formula	symmetry	case	functional	remark	result
Ca4Ta2O9	P-3c1, No. 165	-	r²SCAN	-	modulus of elasticity in shear 56.5 GPa; Young's modulus of elasticity 148 GPa; Poisson coefficient 0.31; density 5.48 g/cc; inverse volume compressibility 126 GPa; universal anisotropy index A^U 0.35
Sc4GeSiN	Cmcm	-	r²SCAN	-	computed band gap E_g 0.00 eV
Ba3Ge6O12N2	P-3, No. 147	-	r²SCAN	-	hole effective mass in the ab plane 4.8 m_0; hole effective mass along c 2.5 m_0
BaSr2Cu2Sc2O5Te2	I4/mmm, No. 139	-	r²SCAN	-	cell volume per atom 17.6 Å3/atom
Na2PdF4	P2_1/c, No. 14	-	r2SCAN+SOC	-	undoped Seebeck coefficient at 900 K in the density-of-states scattering model 1021 μV/K
HfTi2Ru	P4/mmm	-	r²SCAN	-	EFG tensor eigenvalue V_zz for Hf 1.30 ×10²¹ V/m²; η of the EFG at Hf 0.00; modulus of the hafnium nuclear quadrupole coupling e²Qq/h 106 MHz; highest nuclear quadrupole resonance frequency of hafnium 22.7 MHz; EFG tensor eigenvalue V_zz for Ti 0.63 ×10²¹ V/m²; η of the EFG at Ti 0.00
NaAuS4O14 (10-1)	P2_1/c, No. 14	top layer half a plane of O, then O, S, 2 O, half a plane of O, S, half a plane of O, O, O, NaAu, O, S, O, O, 2 O, half a plane of O and S	r²SCAN	-	out-of-plane displacement of outer oxygen atoms (positive away from the slab centre) -0.05 Å
RbNaTiO3	C2/c, No. 15	-	r²SCAN	-	m* of holes at 3° from the c-axis 1.5 m_0; hole effective mass at 3° from the a* axis 6.6 m_0; hole effective mass along [010] 21 m_0
C14H19BO4	P2_1, No. 4	-	r2SCAN+rVV10	-	minimum C–H interatomic distance 1.08 Å; minimum C–O interatomic distance 1.22 Å; minimum B–O interatomic distance 1.36 Å; first-neighbor distance r(C–C) 1.39 Å
Ta3B4	Immm, No. 71	-	r²SCAN	-	(ρλ)_max (worst transport axis) 13.0 ×10⁻¹⁶ Ω m²
stannite CZGS	I-42m, No. 121	-	GGA-PBEsol	without LO-TO splitting	highest-frequency Γ mode without LO–TO splitting 368 cm⁻¹
Mg5CuAu6	Immm, No. 71	-	r²SCAN	-	elastic stiffness C11 161 GPa; elastic stiffness C12 90.7 GPa; elastic stiffness C13 44.6 GPa; elastic stiffness C22 116 GPa; elastic stiffness C23 92.7 GPa; elastic stiffness C33 157 GPa